Simulation summary

At the HSE06 level, NpGaO (Pmmn) shows a computed E_g of 0.00 eV.

At the r2SCAN+rVV10 with HSE06 band edges level, a Co(10-11) [P63/mmc]/MgF2(100) [P42/mnm] stack (remark: this method failed a lab check: a barrier's change between two metals on one substrate) shows an electron Schottky barrier of 3.13 eV and a hole Schottky barrier of 6.50 eV.